| Formula | Symmetry | Functional | Result |
|---|---|---|---|
| BeMnFeO4 | Pnma | r2SCAN+U | magnetic moment 0.00 Bohr magnetons per atom |
| C10H8CoN6O4S2 | P-1 | r2SCAN+rVV10 | shortest C–H distance 1.08 angstrom; shortest C–N distance 1.18 angstrom; shortest O–N distance 1.30 angstrom; shortest C–S distance 1.61 angstrom; shortest Co–N distance 2.00 angstrom |
| CaAu2Al | Pnma | r2SCAN | calculated E_g 0.00 eV |
| V12Fe3Ni | Pmmm | r2SCAN | shear elastic modulus 97.9 GPa; Young's modulus of elasticity 248 GPa; transverse contraction ratio 0.27; ρ 6.96 g/cc; inverse volume compressibility 177 GPa; universal elastic anisotropy index 0.52 |
| Mg5HgO6 | C2/m | HSE06 | calculated E_g 3.02 eV |
| Ga7BN8 | Cm | r2SCAN | formation energy -0.61 eV atom⁻¹ |
| Hf3Pd5 | P4/mmm | r2SCAN | interband imaginary permittivity ε″ at 0.5 eV 48; interband imaginary permittivity ε″ at 0.75 eV 49; interband imaginary permittivity ε″ at 1 eV 21; interband imaginary permittivity ε″ at 1.25 eV 13; interband imaginary permittivity ε″ at 1.5 eV 7.4; interband imaginary permittivity ε″ at 2 eV 7.9 |
| C26H24Cl2N8NiO10S2 | P-1 | r2SCAN+rVV10 | energy separation to the next valence band of the same spin 0.32 eV; magnitude of the VBM offset between spin channels 0.41 eV |